r2SCAN+rVV10 run on orthorhombic titanium oxyfluoride (C222_1), T/K = 300 finished: median free path (heat carriers) = 19 nm, median speed (heat carriers) = 2.8 km/s, median lifetime (heat carriers) = 5.5 ps
r2SCAN+rVV10 run on orthorhombic SnCu2Te3 (Imm2) finished: energy of formation = -0.15 eV per atom [experiment: SnCu2Te3 (phase not stated): formation enthalpy -118.7 kJ/mol (298 K, EMF)]
r²SCAN run on orthorhombic HfCrLiS4 (Imma) finished: Neel temperature = 60 K, mean field temperature = 100 K, Curie Weiss temperature = 32 K, magnon bandwidth = 32 meV, fastest magnon speed = 4.6 km/s, slowest magnon speed = 3.2 km/s
r²SCAN run on hexagonal Hf5La (P-62m) finished: electrons per atom (filled shells, La 5d) = 2.7, band centre from the Fermi level (filled shells, La 5d) = -1.81 eV, electrons per atom (filled shells, La 4f) = 0.2, band centre from the Fermi level (filled shells, La 4f) = -0.81 eV, electrons per atom (filled shells, Hf 5d) = 3.0, band centre from the Fermi level (filled shells, Hf 5d) = -1.43 eV
r²SCAN run on tetragonal Rh2TiNb3 (P4mm) finished: lowest optical phonon at the zone centre (negative if imaginary) = 68.03 cm⁻¹
r²SCAN run on tetragonal LiCsI2 (P4/nmm), ε_[001] = +3%, uniaxial finished: lowest optical phonon at the zone centre (negative if imaginary) = 21.68 cm⁻¹, mean electronic relative permittivity = 2.976, long-wavelength refractive index (mean over directions) = 1.725, birefringence (extraordinary less ordinary index) = -0.044
PET-MAD-S 1.6+D3(BJ) (machine-learned potential) run on rhombohedral Li2TeI6 (R-3) (remark: without LO-TO splitting) finished: top optical phonon = 243 cm⁻¹
PBEsol0+SOC run on CdB2O4 (Cccm), -0.8% uniaxial strain along [100] finished: computed band gap = 5.54 eV
r²SCAN run on rhombohedral barium cyanate (R-3c) finished: nearest neighbours (C–O) = 1.29 Å, nearest neighbours (C–N) = 1.35 Å, nearest neighbours (Ba–O) = 2.68 Å
r²SCAN run on hexagonal PtNi3CaB (P6/mmm) finished: plasma frequency = 3.33 eV, rms Fermi velocity = 3.86 ×10⁵ m/s, resistivity times mean free path = 18.4 ×10⁻¹⁶ Ω m², lowest plasma frequency = 3.03 eV, highest plasma frequency = 3.85 eV, resistivity times mean free path along best axis = 13.3 ×10⁻¹⁶ Ω m²
r2SCAN+rVV10 run on I41/a BaMoO4(112) on P-3m1 Ge2As2Te5(0001) finished: work of separation = 0.41 J/m², shortest distance across = 2.82 Å, interface dipole = -0.06 eV
PBEsol+U run on cubic Ru2In2O7 (Fd-3m) finished: static permittivity = 22.4
r²SCAN run on Cr3Se2S2 (C2/m) finished: magnetisation = 0.88 T, spin polarisation at Fermi level = 100 %
r2SCAN+rVV10 run on triclinic SiAsS (P-1), T/K = 600 finished: lattice thermal conductivity within one 100 nm grain (a) = 2.5 W/(m K), lattice thermal conductivity within one 100 nm grain (b) = 5.9 W/(m K), lattice thermal conductivity within one 100 nm grain (c) = 1.4 W/(m K)
HSE06+D3 run on monoclinic C4H4O2 (P2_1) (remark: doubtful) finished: hole mass (harmonic mean over directions) = 2.640 m_e
r2SCAN with HSE06 band edges run on orthorhombic Si2CN4 (Aea2), In incorporated on the C sublattice (remark: further charges may be stable) finished: unpaired electrons (charge +2) = 1, unpaired electrons (charge 0) = 1, unpaired electrons (charge -1) = 0.00
r2SCAN+rVV10 run on monoclinic NbRb2I4Cl2 (C2/m) finished: energy above hull = 9 meV/atom, cohesive energy = 3.27 eV/atom, density = 4.33 g/cm³, formation energy with spin-orbit coupling = -1.386 eV/atom
r2SCAN+rVV10 run on tetragonal BiAu2Ca2 (P4/mbm) finished: states at the Fermi level per eV per atom of its element (Ca 3d) = 0.23, states at the Fermi level per eV per atom of its element (Au 5d) = 0.030, states at the Fermi level per eV per atom of its element (Bi 6s) = 0.029, states at the Fermi level per eV per atom of its element (Bi 6p) = 0.47
r2SCAN+U+rVV10 run on orthorhombic molybdenum tetrafluoride (Fmmm) finished: mean spins with what they induce (Mo) = 2 μB
r2SCAN+rVV10 run on pentahydroborite (CaB2O(OH)6·2H2O), (100) face, H termination above O finished: outer atoms move out from slab middle (H) = 0.26 Å
r2SCAN+SOC run on tetragonal Cu4La2Ge3As (P4mm), Zn incorporated on the Ge sublattice (site 1 of 3), sublattice concentration 1/9 finished: density of states within about 0.4 eV of the Fermi level = 0.279 states/eV per atom
r2SCAN+rVV10 run on tetragonal SnAu2ZnTe4 (I-42m) finished: nearest neighbours (Zn–Te) = 2.66 Å, nearest neighbours (Au–Te) = 2.71 Å, nearest neighbours (Sn–Te) = 2.82 Å
r2SCAN shifted to the HSE06 gap run on Cu2ZrTeSeS (C2/m) finished: computed onset above band gap = 0.33 eV, onset of direct absorption at 10 per μm = 1.46 eV, direct absorption at 589 nm = 14 per μm, efficiency of an ideal solar cell 0.5 μm thick by direct absorption = 13.1 %
r²SCAN run on triclinic Nb2Te4O13 (P-1) finished: bulk over shear modulus = 1.24, longitudinal sound speed = 4.14 km/s, transverse sound speed = 2.58 km/s, mean sound speed = 2.84 km/s, Debye temperature = 345 K, minimum lattice thermal conductivity = 0.86 W/(m K)